Task: estimate the DFT (r2SCAN) result for Ca<sub>2</sub>Ag<sub>7</sub>AuP<sub>4</sub> (Pm) (+1.2% biaxial strain in the (001) plane).
Answer: theoretical bandgap 0.0 eV